First-principles data

1. OsLi4O5 [I4/m, #87]: r²SCAN hole mass (in the ab plane) 5.0 m_e, hole mass (along c) 7.8 m_e
2. CsTl2BS3 [P21/m]: r2SCAN+rVV10 hole mass (along b) 1.0 m_e, hole mass (at 4° from a) 1.6 m_e, hole mass (at 4° from the normal to the ab plane) 3.5 m_e
3. SnSHI [C2/m, #12]: r2SCAN+rVV10 hole mass (along b) 0.81 m_e, hole mass (at 2° from c) 1.3 m_e, hole mass (at 2° from the normal to the bc plane) 2.8 m_e
4. C4H4ClN3 [P2_1/c, #14]: r2SCAN+rVV10 hole mass (at 14° from a) 5.9 m_e, hole mass (at 14° from the normal to the ab plane) 23 m_e, hole mass (along b) 27 m_e